Computed values

crystal, space group, method, result
rock salt GaN, "Fm-3m, cubic", LDA, unit cell volume 74.47 Å³; number of formula units Z 4
rock-salt ZnO, Fm-3m, PET-OMat-S (machine-learned potential), unit cell volume 81.78 Å³; number of atoms in the cell 8
Sr3SiS, Imma, MACE-MPA-0 (machine-learned potential), unit cell volume 688.5 Å³; number of formula units Z 4; volume per atom 34.43 Å³
BaPbZr2O6, Pmm2, PBEsol, unit cell volume 145.7 Å³; number of atoms in the cell 10
Fe3Ni7, "C2/m, monoclinic", PET-OMat-S (machine-learned potential), unit cell volume (Z = 2) 221.0 Å³; volume per atom 11.05 Å³
ScVB4, P6/mmm, PBEsol, unit cell volume (6 atoms) 51.66 Å³; volume per atom 8.610 Å³
CoZnO2, "Cm, monoclinic", BLYP, unit cell volume (Z = 6) 301.5 Å³
Rb4LuBi(IO3)10, C2, r2SCANh, unit cell volume 1569 Å³; number of atoms in the cell 92